Calculated properties

According to DFT (PBE), brownmillerite Ba2In2O5 has a unit cell volume (36 atoms) of 633.4 Å³.
According to DFT (r2SCAN), Ga1 La3 Zn2 (space group #123) has a unit cell volume of 159.6 Å³ and a number of atoms in the cell of 6.
According to DFT (PBEsol), Gd3 Sn7 (space group #65) has a unit cell volume of 506.9 Å³ and a number of formula units Z of 2.
According to DFT (PBEsol), Bi1 O4 Ta1 (space group #88) has a unit cell volume of 316.8 Å³ and a number of atoms in the cell of 24.